Pb₂Mn₃H₂P₄O₁₆ [P2₁/c, monoclinic] / HSE06 hybrid DFT / calculated minimum direct band gap 4.78 eV / calculated energy gap including spin-orbit interaction 4.18 eV
Co₂YBGe [I4mm, tetragonal] / r2SCAN meta-GGA / e-ph resistivity at 300 K (I ∥ ab) 29.19 μΩ-cm / phonon-limited electrical resistivity ρ_c at 300 K 11.41 μΩ-cm / total EPC strength λ 0.305 / electronic MFP λ_e (T = 300 K) 7.025 nm
UPr₂Se₅ [Pnma, orthorhombic] / r²SCAN+rVV10 / net magnetic moment excluding 4f moments 0.00 μB per formula unit
ZnHg₂S₃ [Cmc2₁, orthorhombic] / r2SCAN meta-GGA / volume 23.6 Å³ per atom